Simulation summary

Q: What does HSEsol give for V2Ni [Fmmm]?
A: The volume of the conventional unit cell (Z = 4) is 140.0 Å³ and the volume per atom is 11.67 Å³.

Q: What does r²SCAN give for Ca4RhAg [#15]?
A: The unit-cell volume (Z = 4) is 700.6 Å³ and the volume per atom is 29.19 Å³.

Q: What does PET-MAD-S 1.6 (machine-learned potential) give for AuIn2Sn2Sb [R3m]?
A: The volume of the conventional unit cell (hexagonal axes) is 494.4 Å³ and the number of formula units Z is 3.

Q: What does r²SCAN give for LiSr2AgP2 [Pmmn]?
A: The unit cell volume is 273.4 Å³ and the number of formula units Z is 2.

Task: estimate the PET-MAD-S 1.6 (machine-learned potential) result for CsCl-type TlI.
Answer: conventional cell volume 77.14 Å³ and number of formula units Z 1

Q: What does SevenNet-0 (machine-learned potential) give for CaSrTi2O6 [#123]?
A: The cell volume (10 atoms) is 120.2 Å³.

Task: estimate the r²SCAN result for Ti3Ni4As4 [#121].
Answer: unit cell volume 343.2 Å³ and number of atoms in the cell 22

Task: estimate the PET-OMAD-S (machine-learned potential) result for BaLaCu2Zn2 [P-3m1] (remark: doubtful: it relaxed to a cell whose proportions differ from the given one's by over 8%).
Answer: volume of the conventional unit cell (6 atoms) 137.5 Å³

Task: estimate the r²SCAN result for AlB2-type ZrB2.
Answer: unit cell volume (3 atoms) 30.81 Å³

Q: What does PET-OMAD-S (machine-learned potential) give for SnSiGe2 [R3m]?
A: The unit-cell volume (hexagonal axes) is 296.6 Å³, the number of formula units Z is 3 and the volume per atom is 24.72 Å³.

Q: What does GGA-PBEsol give for CsLuS2 [#194]?
A: The conventional cell volume (8 atoms) is 213.2 Å³.

Task: estimate the SevenNet-l3i5 (machine-learned potential) result for MnRu3B2C2 [#187].
Answer: volume of the conventional unit cell (Z = 1) 79.99 Å³

Task: estimate the GGA-PBE result for TiAlC2 [R-3m].
Answer: volume of the unit cell (hexagonal axes, 12 atoms) 120.3 Å³

Task: estimate the PET-MAD-S 1.6 (machine-learned potential) result for layered hexagonal ScN.
Answer: volume of the conventional unit cell 53.26 Å³ and number of atoms in the cell 4

Q: What does r2SCAN+U+rVV10 give for K2VO3 [#63]?
A: The volume of the conventional unit cell (24 atoms) is 363.4 Å³ and the volume per atom is 15.14 Å³.

Task: estimate the HSE result for Na2BrI [#123].
Answer: cell volume V 123.6 Å³ and number of formula units Z 1

Task: estimate the HSE result for Heusler TiRu2Al [#225].
Answer: unit-cell volume (Z = 4) 219.1 Å³

Q: What does r2SCAN+rVV10 give for HfTa2Te2 [I4mm]?
A: The unit cell volume is 230.0 Å³ and the number of atoms in the cell is 10.

Task: estimate the r²SCAN result for La2NHTe [I-4m2].
Answer: conventional cell volume 220.4 Å³ and number of atoms in the cell 10

Task: estimate the r²SCAN result for Hf4SiGe3 [Pm-3m].
Answer: unit cell volume (8 atoms) 156.6 Å³ and volume per atom 19.58 Å³

Task: estimate the r2SCAN+rVV10 result for Cs2GeS3 [C2/m].
Answer: unit cell volume (Z = 4) 800.6 Å³

Q: What does r²SCAN give for rock-salt InN?
A: The volume of the conventional unit cell (8 atoms) is 100.9 Å³.

Task: estimate the HSE result for Cd2PbS2Te [#44].
Answer: unit cell volume 368.1 Å³ and number of formula units Z 2

Task: estimate the MACE-MPA-0 (machine-learned potential) result for TiNb10 [C2/m].
Answer: conventional cell volume (Z = 2) 399.5 Å³

Q: What does GGA-PBEsol give for CaNb2S6 [#12]?
A: The unit cell volume is 425.5 Å³ and the number of formula units Z is 2.

Q: What does r²SCAN give for CuAl2VN4 [I-4]?
A: The cell volume (Z = 2) is 170.1 Å³.

Task: estimate the MACE-MPA-0 (machine-learned potential) result for Ti3Hf [#194].
Answer: unit cell volume 147.2 Å³ and number of atoms in the cell 8

Q: What does SevenNet-0 (machine-learned potential) give for CsAgTe [#194]?
A: The cell volume V (Z = 2) is 239.0 Å³.

Q: What does PET-OMAD-S+D3(BJ) (machine-learned potential) give for B1 YN?
A: The volume of the unit cell is 111.7 Å³ and the number of formula units Z is 4.

Task: estimate the r2SCAN+D3(BJ) result for In3Al2As4Sb [#44].
Answer: unit cell volume 539.1 Å³, number of formula units Z 2 and volume per atom 26.95 Å³

Q: What does r²SCAN give for LiMgLa2Ru2Si4 [#21]?
A: The unit-cell volume is 368.6 Å³ and the number of formula units Z is 2.

Q: What does HSE give for Cu2SiS3 [#44]?
A: The volume of the unit cell is 213.7 Å³ and the number of formula units Z is 2.